Simulation summary

Compound	Symmetry	Theory	Electron DOS mass mde [mₑ]	Electron effective density of states (Nc) at room temperature [per cm³]	Energy separation between the two lowest conduction bands [eV]	Effective mass of a hole (m*h) [mₑ]	Hole DOS mass mdh [mₑ]	Effective density of states in the valence band at room temperature [per cm³]
magnesium mercury cadmium sulfide (MgHgCd₂S₄)	I4̄2m, #121	r²SCAN+rVV10	0.18	2e+18	2.22	1.0	1.8	6.2e+19